| compound | space group | functional | N_3d(EF) of V in states/(eV·V atom) | N_3d(EF) of Fe in states/(eV·Fe atom) | N_3p(EF) of Al in states/(eV·Al atom) |
|---|---|---|---|---|---|
| VFe₆Al | P4/mmm | r²SCAN | 0.37 | 0.50 | 0.22 |